Calculated properties

We ran PBEsol+DMFT at 600 K on BaEr2CoO5 (Immm) (remark: 4f levels left out) and found that its magnetic ions' share of the states at the poorer edge of the gap by DMFT, taken as 0 if there is no gap or a wide band sets it is 1 %.
We ran HSE06 on SrZrSi2O7 (P21/c) and found that its electronic permittivity is 2.96, its refractive index is 1.72, its birefringence is 0.010, its reflectance below the gap is 0.070 and its electronic polarisability is 13.9 Å³ per formula unit.